Calculated properties

compound; symmetry; system; theory; remark; result
HfSSe; -; neutral Se-on-Hf antisite (Se_Hf) (next to 2 S and 4 Se) in a sheet, cell size N_atoms = 36; hybrid DFT (HSE06); -; "calculated widest gap near the Fermi level 1.818 eV; calculated gap between filled and empty levels 1.818 eV"
Hf3Se; Cmcm; -; DFT (r2SCAN); -; mean interband ε2 from 800 to 2500 nm 31
Ba3As2P; P-62m; -; r2SCAN + spin-orbit coupling; The undoped crystal's own electrons and holes change the coefficient by 10 μV/K or more up to 10¹⁸ per cm³ at 600 K and up to 10²⁰ at 900 K, and the second set's often at heavier doping and lower temperature too. Those values, of which some even have their sign reversed, hang on the gap, and on giving electrons and holes the same relaxation time. r2SCAN usually makes a gap too narrow. HSE06 gives these bands a gap of 0.91 eV; "undoped carriers of each sign (300 K) 1.8e+14 per cm³; undoped carriers of each sign (600 K) 2.6e+17 per cm³; undoped carriers of each sign (900 K) 4.3e+18 per cm³"
SnIn2Y; P4/mmm; -; DFT (r2SCAN); -; "mean Bader charge (Y) 1.51 e; mean Bader charge (In) -0.38 e; mean Bader charge (Sn) -0.76 e"